CeSb2 [Cmce] by r2SCAN+rVV10 → volume of the unit cell 702.7 Å³, number of atoms in the cell 24
TmFeO3 [Pnma] by HSE06 hybrid DFT → volume of the unit cell (Z = 4) 218.2 Å³, volume per atom 10.91 Å³
GaMoY [P4/nmm, tetragonal] by DFT (PBEsol) → volume of the unit cell 118.0 Å³, number of atoms in the cell 6
Zn4ScSr [Pmmm, orthorhombic] by HSE06 hybrid DFT → volume of the unit cell 124.8 Å³, number of formula units Z 1, volume per atom 20.79 Å³
scheelite-type HfGeO4 by r2SCAN meta-GGA → volume of the unit cell 247.9 Å³, number of atoms in the cell 24
AuTa2 [Fmmm, orthorhombic] by PET-OMat-S (machine-learned potential) → volume of the unit cell 215.1 Å³, number of formula units Z 4
Sm2SeF4 [R-3m, rhombohedral] by r2SCAN meta-GGA → volume of the unit cell (hexagonal axes) 319.8 Å³, number of formula units Z 3
GaZnMg6 [Pm-3, cubic] by HSE06 hybrid DFT → volume of the unit cell (8 atoms) 164.8 Å³
Zr2Ba3Te7 [I4/mmm, tetragonal] by MACE-MPA-0 (machine-learned potential) → volume of the unit cell 899.0 Å³, number of atoms in the cell 24
NiFe4Nb2Zr [R3m, rhombohedral] by r2SCAN meta-GGA → volume of the unit cell (hexagonal axes) 1027 Å³, number of formula units Z 9, volume per atom 14.27 Å³
Ir3PbBi2 [P6/mmm] by r2SCAN meta-GGA → volume of the unit cell 132.7 Å³, number of atoms in the cell 6
V6MnFe [I4/mmm] by r2SCAN meta-GGA → volume of the unit cell 205.3 Å³, number of formula units Z 2